Calculated properties

## monoclinic As₂Se₃ (010) covered by cubic NbRuSb (110)
r2SCAN+rVV10 results
work of separation W_sep: 1.43 J/m²
minimum interfacial distance: 2.46 Å
dipole-induced potential shift at the interface: -0.350 eV

## monoclinic gallium vanadate (GaVO₄) (space group C2/m), vanadium self-interstitial
r2SCAN with HSE06 band edges results
remark: further charges may be stable
E(0/1+) - E_VBM: 2.84 eV
E_CBM - E(0/1+): 0.87 eV

## tetragonal plutonium ditelluride (PuTe₂) (space group P4/nmm)
r2SCAN+rVV10 results
electronic density of states N(EF) with SO coupling: 0.95 per eV per atom

## brownmillerite-type dicalcium aluminate
r2SCAN with spin-orbit coupling, ΔSCF scaled to measurement results
Bi³⁺ A-band absorption energy: 4.50 eV